BeSc4SiS3 [P3m1]
functional: r²SCAN
G: 70 GPa
elastic modulus: 171 GPa

B3 BeSe, ε_biax = +1.5% in the (001) plane
functional: GFN1-xTB (tight binding)
E(ε) − E(0): 3.910 meV atom⁻¹
average in-plane normal stress (+ tensile, − compressive): 2.401 GPa

C34H44 [P-1]
functional: r²SCAN+rVV10 shifted to the HSE06 gap
calculated optical absorption onset relative to Eg: 0.00 eV
direct absorption onset at α = 10 μm⁻¹: 2.15 eV
theoretical maximum power conversion efficiency of a 0.5 μm thick solar cell from direct absorption: 10.4 %

CsHf2Ti4GaSi9Te2 [P-4m2]
functional: r²SCAN+rVV10
magnetization M: 0.00 μB per atom

NaAg2F4 [I41/amd]
functional: HSE
calculated band gap in one spin channel: 4.06 eV

CaRuAl11 [C2/m]
functional: r²SCAN
density of states at the Fermi level: 0.38 per eV per atom

CrTiMoO6 [P42nm]
functional: r²SCAN+U
pressure derivative of the band gap: -7.3 meV/GPa
calculated band-gap deformation potential dE_g/d ln V: 1.72 eV
calculated dE_g^dir/d ln V: 2.37 eV
relative change in magnetic moment per unit volumetric strain, (dM/M)/(dV/V): 0.28
K: 237 GPa

Ho6IrO12 [R-3]
functional: r²SCAN
volume per atom: 13.2 Å3/atom